First-principles data

HSE06 + spin-orbit coupling run on Ag2Mo2O7 (P-1), holes finished: Seebeck coefficient at 300 K (doping 1e+18 per cm³) = 657 μV/K, Seebeck coefficient at 300 K (doping 1e+19 per cm³) = 459 μV/K, Seebeck coefficient at 300 K (doping 1e+20 per cm³) = 266 μV/K, Seebeck coefficient at 300 K (doping 1e+21 per cm³) = 103 μV/K
r2SCAN + spin-orbit coupling run on 3R-MoSeS (R3m), holes (remark: The undoped crystal's own electrons and holes change the coefficient by 10 μV/K or more up to 10¹⁸ per cm³ at 900 K, and the second set's often at heavier doping and lower temperature too. Those values hang on the gap, and on giving electrons and holes the same relaxation time. r2SCAN usually makes a gap too narrow. HSE06 gives these bands a gap of 1.34 eV) finished: Seebeck coefficient at 300 K (doping 1e+18 per cm³) = 470 μV/K, Seebeck coefficient at 300 K (doping 1e+19 per cm³) = 275 μV/K, Seebeck coefficient at 300 K (doping 1e+20 per cm³) = 107 μV/K, Seebeck coefficient at 300 K (doping 1e+21 per cm³) = 27 μV/K
HSE06 + spin-orbit coupling run on Hf2RuPdSb2 (I-42d), holes finished: Seebeck coefficient at 300 K (doping 1e+18 per cm³) = 544 μV/K, Seebeck coefficient at 300 K (doping 1e+19 per cm³) = 347 μV/K, Seebeck coefficient at 300 K (doping 1e+20 per cm³) = 166 μV/K, Seebeck coefficient at 300 K (doping 1e+21 per cm³) = 50 μV/K
HSE06 run on CsTbS2 (R-3m), holes finished: Seebeck coefficient at 300 K (doping 1e+18 per cm³) = 570 μV/K, Seebeck coefficient at 300 K (doping 1e+19 per cm³) = 373 μV/K, Seebeck coefficient at 300 K (doping 1e+20 per cm³) = 187 μV/K, Seebeck coefficient at 300 K (doping 1e+21 per cm³) = 67 μV/K
r2SCAN + spin-orbit coupling run on zinc-blende gallium antimonide (F-43m), holes (remark: The undoped crystal's own electrons and holes change the coefficient by 10 μV/K or more up to 10¹⁸ per cm³ at 600 K and up to 10¹⁹ at 900 K, and the second set's often at heavier doping and lower temperature too. Those values, of which some even have their sign reversed, hang on the gap, and on giving electrons and holes the same relaxation time. r2SCAN usually makes a gap too narrow. HSE06 gives these bands a gap of 0.66 eV) finished: Seebeck coefficient at 300 K (doping 1e+18 per cm³) = 378 μV/K, Seebeck coefficient at 300 K (doping 1e+19 per cm³) = 192 μV/K, Seebeck coefficient at 300 K (doping 1e+20 per cm³) = 65 μV/K
HSE06 + spin-orbit coupling run on BaMoON2 (C2221), holes finished: Seebeck coefficient at 300 K (doping 1e+18 per cm³) = 588 μV/K, Seebeck coefficient at 300 K (doping 1e+19 per cm³) = 395 μV/K, Seebeck coefficient at 300 K (doping 1e+20 per cm³) = 235 μV/K, Seebeck coefficient at 300 K (doping 1e+21 per cm³) = 141 μV/K
HSE06 + spin-orbit coupling run on Na2Al(OH)4Cl (P4/nmm), holes finished: Seebeck coefficient at 300 K (doping 1e+18 per cm³) = 696 μV/K, Seebeck coefficient at 300 K (doping 1e+19 per cm³) = 498 μV/K, Seebeck coefficient at 300 K (doping 1e+20 per cm³) = 301 μV/K, Seebeck coefficient at 300 K (doping 1e+21 per cm³) = 119 μV/K
HSE06 + spin-orbit coupling run on E-phase TiNiSi, n-type carriers finished: Seebeck coefficient at 300 K (doping 1e+18 per cm³) = -18 μV/K, Seebeck coefficient at 300 K (doping 1e+19 per cm³) = -19 μV/K, Seebeck coefficient at 300 K (doping 1e+20 per cm³) = -27 μV/K, Seebeck coefficient at 300 K (doping 1e+21 per cm³) = -23 μV/K
r2SCAN + spin-orbit coupling run on Sb2Se2S (R-3m), holes (remark: The undoped crystal's own electrons and holes change the coefficient by 10 μV/K or more up to 10¹⁸ per cm³ at 300 K, up to 10¹⁹ at 600 K and up to 10²⁰ at 900 K, and the second set's often at heavier doping and lower temperature too. Those values hang on the gap, and on giving electrons and holes the same relaxation time. r2SCAN usually makes a gap too narrow. HSE06 gives these bands a gap of 0.18 eV) finished: Seebeck coefficient at 300 K (doping 1e+18 per cm³) = 160 μV/K, Seebeck coefficient at 300 K (doping 1e+19 per cm³) = 115 μV/K, Seebeck coefficient at 300 K (doping 1e+20 per cm³) = 110 μV/K, Seebeck coefficient at 300 K (doping 1e+21 per cm³) = 43 μV/K
r2SCAN + spin-orbit coupling run on K2PbP4O12 (I-4), holes finished: Seebeck coefficient at 300 K (doping 1e+18 per cm³) = 562 μV/K, Seebeck coefficient at 300 K (doping 1e+19 per cm³) = 365 μV/K, Seebeck coefficient at 300 K (doping 1e+20 per cm³) = 181 μV/K, Seebeck coefficient at 300 K (doping 1e+21 per cm³) = 64 μV/K
HSE06 + spin-orbit coupling run on Y3Cu3Sb4 (I-43d), holes finished: Seebeck coefficient at 300 K (doping 1e+18 per cm³) = 532 μV/K, Seebeck coefficient at 300 K (doping 1e+19 per cm³) = 336 μV/K, Seebeck coefficient at 300 K (doping 1e+20 per cm³) = 155 μV/K, Seebeck coefficient at 300 K (doping 1e+21 per cm³) = 46 μV/K
HSE06 + spin-orbit coupling run on ordered SrTe0.5S0.5 (R-3m), n-type carriers finished: Seebeck coefficient at 300 K (doping 1e+18 per cm³) = -486 μV/K, Seebeck coefficient at 300 K (doping 1e+19 per cm³) = -291 μV/K, Seebeck coefficient at 300 K (doping 1e+20 per cm³) = -118 μV/K, Seebeck coefficient at 300 K (doping 1e+21 per cm³) = -29 μV/K
HSE06 + spin-orbit coupling run on AgZn2AlSe4 (I-42m), holes finished: Seebeck coefficient at 300 K (doping 1e+18 per cm³) = 496 μV/K, Seebeck coefficient at 300 K (doping 1e+19 per cm³) = 306 μV/K, Seebeck coefficient at 300 K (doping 1e+20 per cm³) = 155 μV/K, Seebeck coefficient at 300 K (doping 1e+21 per cm³) = 63 μV/K
HSE06 + spin-orbit coupling run on 15R-zinc sulfide, n-type carriers finished: Seebeck coefficient at 300 K (doping 1e+18 per cm³) = -290 μV/K, Seebeck coefficient at 300 K (doping 1e+20 per cm³) = -32 μV/K
r2SCAN + spin-orbit coupling run on Cd4BeSe5 (I-4), holes finished: Seebeck coefficient at 300 K (doping 1e+18 per cm³) = 518 μV/K, Seebeck coefficient at 300 K (doping 1e+19 per cm³) = 323 μV/K, Seebeck coefficient at 300 K (doping 1e+20 per cm³) = 147 μV/K, Seebeck coefficient at 300 K (doping 1e+21 per cm³) = 49 μV/K
HSE06 + spin-orbit coupling run on ordered GeSe0.875S0.125 (P-1), n-type carriers finished: Seebeck coefficient at 300 K (doping 1e+18 per cm³) = -526 μV/K, Seebeck coefficient at 300 K (doping 1e+19 per cm³) = -335 μV/K, Seebeck coefficient at 300 K (doping 1e+20 per cm³) = -172 μV/K, Seebeck coefficient at 300 K (doping 1e+21 per cm³) = -27 μV/K
HSE06 + spin-orbit coupling run on BeSiP2 (I-42d), holes finished: Seebeck coefficient at 300 K (doping 1e+18 per cm³) = 538 μV/K, Seebeck coefficient at 300 K (doping 1e+19 per cm³) = 342 μV/K, Seebeck coefficient at 300 K (doping 1e+20 per cm³) = 166 μV/K, Seebeck coefficient at 300 K (doping 1e+21 per cm³) = 46 μV/K
r2SCAN + spin-orbit coupling run on HgInAsSe (R3m), n-type carriers (remark: The undoped crystal's own electrons and holes change the coefficient by 10 μV/K or more up to 10¹⁸ per cm³ at 300 K, up to 10¹⁸ at 600 K and up to 10¹⁹ at 900 K, and the second set's often at heavier doping and lower temperature too. Those values hang on the gap, and on giving electrons and holes the same relaxation time. r2SCAN can close a real gap) finished: Seebeck coefficient at 300 K (doping 1e+18 per cm³) = -93 μV/K, Seebeck coefficient at 300 K (doping 1e+19 per cm³) = -44 μV/K
HSE06 + spin-orbit coupling run on Al2Si2O7 (C2/m), electrons finished: Seebeck coefficient at 300 K (doping 1e+18 per cm³) = -382 μV/K, Seebeck coefficient at 300 K (doping 1e+19 per cm³) = -194 μV/K, Seebeck coefficient at 300 K (doping 1e+20 per cm³) = -59 μV/K
r2SCAN + spin-orbit coupling run on lead(IV) sulfide (PbS2) (Pa-3), holes (remark: The undoped crystal's own electrons and holes change the coefficient by 10 μV/K or more up to 10¹⁹ per cm³ at 900 K, and the second set's often at heavier doping and lower temperature too. Those values hang on the gap, and on giving electrons and holes the same relaxation time. r2SCAN usually makes a gap too narrow. HSE06 gives these bands a gap of 1.00 eV) finished: Seebeck coefficient at 300 K (doping 1e+18 per cm³) = 405 μV/K, Seebeck coefficient at 300 K (doping 1e+19 per cm³) = 220 μV/K, Seebeck coefficient at 300 K (doping 1e+20 per cm³) = 83 μV/K, Seebeck coefficient at 300 K (doping 1e+21 per cm³) = 23 μV/K
r2SCAN + spin-orbit coupling run on Yb2CdSb2 (Cmc21), holes (remark: The undoped crystal's own electrons and holes change the coefficient by 10 μV/K or more up to 10²¹ per cm³ at 300 K, up to 10²¹ at 600 K and up to 10²¹ at 900 K, and the second set's often at heavier doping and lower temperature too. Those values, of which some even have their sign reversed, hang on the overlap, and on giving electrons and holes the same relaxation time. r2SCAN can close a real gap. HSE06 gives these bands no gap; The holes are so heavy that they may hop rather than move in bands, which the calculation assumes) finished: Seebeck coefficient at 300 K (doping 1e+18 per cm³) = -66 μV/K, Seebeck coefficient at 300 K (doping 1e+19 per cm³) = -66 μV/K, Seebeck coefficient at 300 K (doping 1e+20 per cm³) = -67 μV/K, Seebeck coefficient at 300 K (doping 1e+21 per cm³) = -73 μV/K
HSE06 + spin-orbit coupling run on Sr4CaF10 (I4/m), holes finished: Seebeck coefficient at 300 K (doping 1e+18 per cm³) = 764 μV/K, Seebeck coefficient at 300 K (doping 1e+19 per cm³) = 566 μV/K, Seebeck coefficient at 300 K (doping 1e+20 per cm³) = 370 μV/K, Seebeck coefficient at 300 K (doping 1e+21 per cm³) = 187 μV/K
r2SCAN + spin-orbit coupling run on CdI2-type magnesium iodide, n-type carriers finished: Seebeck coefficient at 300 K (doping 1e+18 per cm³) = -582 μV/K, Seebeck coefficient at 300 K (doping 1e+19 per cm³) = -385 μV/K, Seebeck coefficient at 300 K (doping 1e+20 per cm³) = -197 μV/K, Seebeck coefficient at 300 K (doping 1e+21 per cm³) = -54 μV/K
HSE06 + spin-orbit coupling run on Ba2YInS5 (Cmc21), electrons finished: Seebeck coefficient at 300 K (doping 1e+18 per cm³) = -360 μV/K, Seebeck coefficient at 300 K (doping 1e+19 per cm³) = -176 μV/K, Seebeck coefficient at 300 K (doping 1e+20 per cm³) = -61 μV/K